Computed values

compound; space group; functional; result
silver aluminum selenide; No. 43; HSE06 hybrid DFT; conventional cell volume (Z = 8) 792.1 Å³
Ti₂MoB; No. 63; r2SCAN meta-GGA; "unit cell volume 213.4 Å³; number of atoms in the cell 16"
Fe₂AuNi₄; No. 44; PET-OMat-S (machine-learned potential); "cell volume V 169.9 Å³; number of atoms in the cell 14; volume per atom 12.14 Å³"
CuInCl₄; No. 10; PBE+D3(BJ); "conventional cell volume (6 atoms) 137.7 Å³; volume per atom 22.95 Å³"
ThSi2-type yttrium disilicide; No. 141; DFT-LDA; "unit cell volume 217.8 Å³; number of formula units Z 4"
chalcopyrite ZnGeAs2; I-42d; DFT (PBEsol); "cell volume 357.6 Å³; number of formula units Z 4"
Ti3C2As; P-3m1; r2SCAN meta-GGA; "unit cell volume 73.62 Å³; number of atoms in the cell 6; volume per atom 12.27 Å³"
FeGaO₂Cl₂; No. 4; r2SCAN+U; unit cell volume (12 atoms) 252.6 Å³
Sc₂GaF₉; No. 164; PET-MAD-S 1.6+D3(BJ) (machine-learned potential); "cell volume 183.1 Å³; number of formula units Z 1"
Si₇B; No. 121; DFT (PBE); "cell volume 291.4 Å³; number of atoms in the cell 16"
Sr₂ZrSnO₆; No. 87; optB88-vdW; "unit cell volume 280.1 Å³; number of formula units Z 2"
CaHgF4; Cmmm; DFT (PBEsol); "volume of the conventional unit cell 195.3 Å³; number of formula units Z 2"